Computed values

1. francium uranium bromide Fr3UBr6 (P2_1/c): r2SCAN+U magnetization 0.073 T
2. cesium sodium scandium chloride Cs3NaSc2Cl9 (P-3m1): r2SCAN+rVV10 magnetization 0.028 T, spin polarization at the Fermi level 100 %
3. ytterbium cobalt carbide YbCoC2 (Amm2): r²SCAN magnetization 0.23 T, spin polarization at the Fermi level -39 %
4. Ni5 O22 P6 (P2_1/c): r2SCAN+U magnetization 0.28 T, spin polarization at the Fermi level -20 %